When a VNi2/CdZnTe2(001) Schottky junction is calculated with r²SCAN with HSE06 band edges (remark: this method failed its lab check), the E_c − E_F at the interface is 0.82 eV and the E_F − E_v at the interface is 0.66 eV.
When Nb4TiB6 in Cmmm is calculated with DFT-r2SCAN, the stiffness matrix element C11 is 580 GPa, the stiffness matrix element C12 is 109 GPa, the stiffness matrix element C13 is 148 GPa, the stiffness matrix element C22 is 564 GPa, the stiffness matrix element C23 is 145 GPa and the stiffness matrix element C33 is 490 GPa.
We ran r²SCAN+SOC on ordered Zr0.5Ti1.5Mn in P4/mmm and found that its magneto-crystalline anisotropy energy density K_MCA is -0.13 MJ/m³, its anisotropy energy E_ani is -0.037 meV per magnetic atom and its spin-only saturation magnetization μ₀M_s is 0.06 T.
When C14H10Cl2Cu2N4 in P2_1/c is calculated with r²SCAN+rVV10, the m*_DOS,h is 27 m_e, the valence-band effective DOS at room temperature is 3.4e+21 per cm³ and the ΔE(VB1–VB2) is 0.00 eV.
When SnTiAg2O6 in P2/m is calculated with r²SCAN+rVV10, the volume is 12.3 Å^3/atom.
When InBiV2O8 in I-4m2 is calculated with mBEEF, the volume is 13.3 Å^3/atom.
When ordered TiSe0.5S0.5 in P-6m2 (SL with (m, n) = (2, 2)) is calculated with DFT-r2SCAN, the theoretical density is 5.373 g/cm3, the mean nearest-neighbour distance is 2.525 Å, the lattice constant a is 3.342 Å, the lattice constant c is 13.22 Å, the mean separation ⟨d⟩ between selenium and its 6 closest neighbors is 2.585 Å and the mean separation ⟨d⟩ between sulfur and its 6 closest neighbors is 2.496 Å.
When P-3m1 ZrSe2(0001) on P-3c1 Mg4Ta2O9(0001) is calculated with r²SCAN+rVV10, the interface separation energy is 0.37 J/m^2, the shortest interfacial contact distance is 2.87 Å and the dipole potential step across the interface is -0.04 eV.
When NiMgSiO4 olivine (at T = 600 K) is calculated with r²SCAN+U, the median speed of heat-carrying phonons along the lowest-κ direction is 3.1 km s⁻¹ and the median lifetime of heat-carrying phonons along the direction of lowest thermal conductivity is 5.8 ps.
We ran DFT-PBEsol on SnAg2MgSe4 in I-42m (+1% equibiaxial strain in (100), other strain components zero) and found that its elastic strain energy is 1.762 meV/atom and its mean biaxial stress (tension positive) is 1.034 GPa.
We ran r²SCAN+rVV10 on ScCo2Ag in P4/mmm and found that its total magnetic moment per atom is 0.49 μ_B/atom.
We ran r²SCAN+rVV10 on PaBaTl2Se4 in P2/m and found that its local magnetic moment on Pa is 0.87 μB.